According to r2SCAN+rVV10 shifted to the HSE06 gap, Na2CeAcSe4 (P2/m) has a refractive index at 589 nm (perpendicular to the bc plane) of 2.14, a refractive index at 589 nm (along b) of 2.24 and a refractive index at 589 nm (along c) of 2.25.
At the r2SCAN level, intermetallic YNi4Zn (Cmmm) shows a unscreened plasma energy of free electrons of 4.48 eV, a least unscreened plasma energy over polarisations of 4.34 eV, a lowest plasmon of 13.44 eV, a plasmonic quality −ε1/ε2 at 633 nm of 0.31, a sunlight absorbed by an opaque piece of 35 % and a daylight through a 10 nm film of 23 %.
At the r2SCAN level, Hf4Al3 (P6/mmm) shows an interband ε2 (0.5 eV) of 34, an interband ε2 (0.75 eV) of 50, an interband ε2 (1 eV) of 51, an interband ε2 (1.25 eV) of 39, an interband ε2 (1.5 eV) of 33 and an interband ε2 (2 eV) of 29.
According to r2SCAN+rVV10, C22H28N2O6 (P-1) has a volume of 8.6 Å³/atom.
At the PBEsol level, Fr5Br2I3 (C2/m) (remark: without LO-TO splitting) shows a highest zone-center phonon of 70 cm-1.
According to HSE06, intermetallic Zr2NbPd (P4/mmm) has a calculated band gap of 0.00 eV.
According to r2SCAN, V4SiC3 (P6_3/mmc) has a bulk modulus of 253 GPa.
At the HSE06 level, electrons in TlErS2 (thallium erbium sulfide) (R-3m) shows a Seebeck coefficient at 600 K (doping 1e+18 per cm³) of -659 μV/K, a Seebeck coefficient at 600 K (doping 1e+19 per cm³) of -461 μV/K, a Seebeck coefficient at 600 K (doping 1e+20 per cm³) of -265 μV/K and a Seebeck coefficient at 600 K (doping 1e+21 per cm³) of -96 μV/K.
According to r2SCAN, Sn4C (Cmcm) has a magnetic moment of 0.00 μB/atom.
According to r2SCAN, HfZr2Ni4Ge4 (hafnium zirconium nickel germanide) (Immm) (ε_[100] = +1%, uniaxial) has a lattice constant a of 3.952 Å, a lattice constant b of 6.453 Å, a lattice constant c of 12.90 Å, a density of 8.949 g/cm³, a mean distance to the nearest neighbour of 2.492 Å and a shortest distance from Hf to its first shell of neighbours of 2.744 Å.
At the r2SCAN level, BaSrScNbO6 (Cm) shows a lattice constant a of 9.981 Å, a lattice constant b of 5.771 Å, a lattice constant c of 5.781 Å, a density of 5.611 g/cm³, a mean distance to the nearest neighbour of 2.141 Å and a β of the conventional cell of 125.3 °.
At the r2SCAN level, intermetallic Mg14FeSn (Amm2) shows a mean Bader basin volume (Mg) of 14.5 Å³, a mean Bader basin volume (Fe) of 49.4 Å³ and a mean Bader basin volume (Sn) of 49.1 Å³.